Simulation summary

| crystal | method | remark | vibrational thermal conductivity at 100 K in the Allen–Feldman model [W/(m·K)] | vibrational thermal conductivity at 150 K in the Allen–Feldman model [W/(m·K)] | vibrational thermal conductivity at 200 K in the Allen–Feldman model [W/(m·K)] | vibrational thermal conductivity at 250 K in the Allen–Feldman model [W/(m·K)] | vibrational thermal conductivity at 400 K in the Allen–Feldman model [W/(m·K)] | vibrational thermal conductivity at 500 K in the Allen–Feldman model [W/(m·K)] |
|---|---|---|---|---|---|---|---|---|
| amorphous Sn75Ga13Zn12 oxide | r2SCAN+rVV10 | a learned potential made the glass; this method failed its lab check; its conductivities tend to be low | 0.441 | 0.590 | 0.693 | 0.766 | 0.879 | 0.914 |
| amorphous Si–Zr–O–N (29.5 at.% Si, 9.8 at.% Zr, 24.9 at.% O and 35.8 at.% N) | r2SCAN+rVV10 | a learned potential made the glass; this method failed its lab check; its conductivities tend to be low | 0.412 | 0.614 | 0.764 | 0.877 | 1.08 | 1.15 |